- CoNbSi (space group P4/nmm): HSE06 density of states within about 0.4 eV of the Fermi level 0.337 states/eV per atom
- Ca2PtPd3Si4 (space group P-4m2): HSE06 density of states within about 0.4 eV of the Fermi level 0.367 states/eV per atom
- Bi3La4Te (space group P2/c), biaxially strained by -0.5% in the (100) plane: HISS density of states within about 0.4 eV of the Fermi level 0.262 states/eV per atom, energy relative to the unstrained cell 0.482 meV/atom, mean in-plane stress, positive in tension -0.431 GPa
- Cr3Mo5N8 (space group P3m1), sulfur-on-nitrogen substitution (S_N) (site 7 of 8), 12.5% S-doped: HSE06 density of states within about 0.4 eV of the Fermi level 0.400 states/eV per atom
- NbSbTi (space group Pnma): r²SCAN density of states within about 0.4 eV of the Fermi level 0.553 states/eV per atom, shear modulus (Hill average) 60.11 GPa, Young's modulus (Hill average) 156.9 GPa, energy relative to the I4mm structure -35.85 meV/atom, Poisson's ratio (Hill average) 0.306, longitudinal speed of sound in a polycrystal 5.332 km/s
- ReSnTeS2Se (space group Cm): HISS density of states within about 0.4 eV of the Fermi level 0.264 states/eV per atom
- BC2W2 (space group Imm2): vdW-DF2 density of states within about 0.4 eV of the Fermi level 0.440 states/eV per atom
- Ag2Ta (space group Cmcm): HISS density of states within about 0.4 eV of the Fermi level 0.393 states/eV per atom, highest zone-centre vibration of the computed cell 183.1 cm⁻¹
- CoNi2Si4Ti2 (space group P-3m1): HSE06 density of states within about 0.4 eV of the Fermi level 0.428 states/eV per atom
- MoNbNi6 (space group P-6m2), 1/1 SL: HSE06 density of states within about 0.4 eV of the Fermi level 0.435 states/eV per atom
- Se6Si5 (space group C2/m): WC density of states within about 0.4 eV of the Fermi level 0.351 states/eV per atom
- Pd, substitutional antimony (Sb_Pd), site fraction 1/27: PBEsol density of states within about 0.4 eV of the Fermi level 1.484 states/eV per atom